Computed values

DFT (r2SCAN) predicts that Hf3N4Zr2 (C2/m, #12) has a single-crystal elastic constant C46 of 2.6 GPa.
DFT (r2SCAN) predicts that BaMg5Si2 (Immm) has a single-crystal elastic constant C44 of 29.6 GPa, a single-crystal elastic constant C55 of 47.7 GPa and a single-crystal elastic constant C66 of 36.7 GPa.
DFT (r2SCAN) gives Be(OH)2 (P212121) a single-crystal elastic constant C11 of 105 GPa, a single-crystal elastic constant C12 of 5.0 GPa, a single-crystal elastic constant C13 of 40.3 GPa, a single-crystal elastic constant C22 of 121 GPa, a single-crystal elastic constant C23 of 51.7 GPa and a single-crystal elastic constant C33 of 98.6 GPa.
DFT (r2SCAN) predicts that PrPtAl (Pnma) has a single-crystal elastic constant C11 of 152 GPa, a single-crystal elastic constant C12 of 77.2 GPa, a single-crystal elastic constant C13 of 91.4 GPa, a single-crystal elastic constant C22 of 140 GPa, a single-crystal elastic constant C23 of 100 GPa and a single-crystal elastic constant C33 of 124 GPa.
DFT (r2SCAN) predicts that Y4Ni2GaGe4 (C2/m) has a single-crystal elastic constant C11 of 168 GPa, a single-crystal elastic constant C12 of 76.8 GPa, a single-crystal elastic constant C13 of 40.0 GPa, a single-crystal elastic constant C22 of 184 GPa, a single-crystal elastic constant C23 of 54.4 GPa and a single-crystal elastic constant C33 of 174 GPa.
DFT (r2SCAN) gives AgBa3O9Ta2 (C2/m, #12) (remark: elastically unstable) a single-crystal elastic constant C44 of -33.2 GPa, a single-crystal elastic constant C55 of 75.6 GPa, a single-crystal elastic constant C66 of 29.0 GPa, a single-crystal elastic constant C15 of 22.6 GPa, a single-crystal elastic constant C25 of -3.3 GPa and a single-crystal elastic constant C35 of 16.7 GPa.
DFT (r2SCAN) predicts that Ag2AuMg4Pd (R-3m, #166) has a single-crystal elastic constant C11 of 146 GPa, a single-crystal elastic constant C12 of 60.0 GPa, a single-crystal elastic constant C13 of 46.9 GPa, a single-crystal elastic constant C33 of 156 GPa, a single-crystal elastic constant C44 of 31.0 GPa and a single-crystal elastic constant C14 of -18.5 GPa.
DFT (r2SCAN) gives copper (Im-3m, #229) (remark: elastically unstable) a single-crystal elastic constant C11 of 157 GPa, a single-crystal elastic constant C12 of 165 GPa and a single-crystal elastic constant C44 of 112 GPa.